Simulation summary

We ran PBE0 on H$_\text{i}$-Y$_\text{La}$ in hexagonal lanthanum sesquioxide and found that its binding energy (positive if they attract) (Y_La(0) + H_i(+1) → Y_La–H_i(+1)) is 0.25 eV and its binding energy (positive if they attract) (Y_La(0) + H_i(-1) → Y_La–H_i(-1)) is 0.10 eV.
When Ga$_\text{i}$-In$_\text{Ga}$ in wurtzite gallium mononitride is calculated with HSE06 hybrid DFT (remark: the host may rearrange around In_Ga–Ga_i(-1)), the binding energy (positive if they attract) (In_Ga(0) + Ga_i(+1) + 2 e⁻ → In_Ga–Ga_i(-1)) is 0.20 eV.
We ran HSE06 hybrid DFT on V$_\text{Al}$-Ga$_\text{Al}$ in alpha-aluminum(III) oxide (space group R$\bar{3}$c, No. 167) (remark: Ga_Al–v_Al can rearrange into a lower defect; v_Al can rearrange into a lower defect) and found that its binding energy (positive if they attract) (Ga_Al(0) + v_Al(0) → Ga_Al–v_Al(0)) is 0.04 eV.
When V$_\text{Ga}$-Be$_\text{Ga}$ in beta-gallium sesquioxide (space group C2/m, No. 12) is calculated with PBE0 (remark: Be_Ga–v_Ga can rearrange into a lower defect; v_Ga can rearrange into a lower defect), the binding energy (positive if they attract) (Be_Ga(-1) + v_Ga(-1) → Be_Ga–v_Ga(-2)) is -0.09 eV.